PBE barriers and bonds in kinetic Monte Carlo predicts that the Au overlayer formed on −2%-strained Pd(100) at T = 320 K and F = 0.15 ML s⁻¹ has a log₁₀(N_isl/cm⁻²) of 12.61 and a bare seed fraction at 1 ML of 4.18 %.
r²SCAN+rVV10 gives hexagonal BaSrPt2 (space group P-6m2) a net spin moment of 0.00 μB/atom.